First-principles data

monoclinic Tl3In2Cl2Br3 (Cm) | HSE06 (remark: doubtful: it includes the strain energy of another functional's geometry) | formation energy referenced to the C2/m phases of Tl5Cl2Br3 and In5Cl2Br3 -0.149 meV per atom